Simulation summary

We ran DFT-LDA on tetragonal Cs2SnCl2I2 in No. 139 and found that its electron effective mass is 0.21 m0.